Simulation summary

We ran SevenNet-0 (machine-learned potential) on RuCuAl2 in P4/mmm and found that its unit cell volume (Z = 1) is 52.56 Å³.
When Ge3C in P3m1 is calculated with DFT (PBE), the unit cell volume is 142.0 Å³ and the number of formula units Z is 2.
When BaV6O11 in P63/mmc is calculated with hybrid DFT (HSE06), the unit cell volume is 391.0 Å³, the number of atoms in the cell is 36 and the volume per atom is 10.86 Å³.
When NbMo in Pm-3m is calculated with PW91, the unit cell volume is 33.95 Å³ and the number of formula units Z is 1.
When GaNbCGe in R3m is calculated with DFT (PBE), the unit cell volume (hexagonal axes, 12 atoms) is 208.8 Å³.
When CsSbBr6 in C2/m is calculated with r2SCAN+rVV10, the unit cell volume is 594.1 Å³, the number of atoms in the cell is 16 and the volume per atom is 37.13 Å³.
When FeTa2S6 in Cm is calculated with r2SCAN+rVV10, the unit cell volume (Z = 2) is 330.7 Å³ and the volume per atom is 18.37 Å³.
When RaSr2Se3 in P-3m1 is calculated with r2SCAN+D3(BJ)-ATM, the unit cell volume is 199.8 Å³ and the number of formula units Z is 1.
We ran r2SCAN+rVV10 on pyrochlore Cd2Sb2O7 and found that its unit cell volume (Z = 8) is 1083 Å³.
We ran hybrid DFT (HSE06) on SrLaNO in R3m and found that its unit cell volume (hexagonal axes, 12 atoms) is 216.4 Å³.
When La2NiAl8 in P4/mmm is calculated with SevenNet-0 (machine-learned potential), the unit cell volume is 222.4 Å³ and the number of atoms in the cell is 11.
We ran DFT (PBE) on ZrWTe8 in P422 and found that its unit cell volume (Z = 1) is 306.9 Å³.
When MoRu2 in C2/m is calculated with DFT (r2SCAN), the unit cell volume (12 atoms) is 170.4 Å³.
When cubic perovskite BaTiO3 is calculated with MACE-MPA-0 (machine-learned potential), the unit cell volume is 65.52 Å³ and the number of formula units Z is 1.
We ran r2SCAN+rVV10 on Fr3Rb2Br5 in C2/m and found that its unit cell volume is 914.6 Å³ and its number of formula units Z is 2.
When CuAg3Pb2Te6 in P1 is calculated with DFT (PBEsol), the unit cell volume (12 atoms) is 386.5 Å³ and the volume per atom is 32.20 Å³.